Task: estimate the DFT-r2SCAN result for In2ScAl2N5 in No. 160 (lattice fixed to that of In2GaAl2N5).
Answer: frequency of the lowest Γ-point optical mode (negative values denote imaginary frequencies) 53.81 cm⁻¹, one-third of the trace of the high-frequency dielectric tensor 5.632 and long-wavelength index of refraction (isotropic average) 2.373

Task: estimate the rVV10 result for trifluoroarsine in No. 33 (P = 1.5 GPa).
Answer: frequency of the lowest Γ-point optical mode (negative values denote imaginary frequencies) 40.50 cm⁻¹

Q: What does SevenNet-l3i5 (machine-learned potential) give for Nb4B2SnSb in No. 187?
A: The frequency of the lowest Γ-point optical mode (negative values denote imaginary frequencies) is 54.76 cm⁻¹.

Q: What does DFT-r2SCAN give for Ba4BiP3O10 in No. 1?
A: The frequency of the lowest Γ-point optical mode (negative values denote imaginary frequencies) is 41.11 cm⁻¹ and the long-wavelength index of refraction (isotropic average) is 1.939.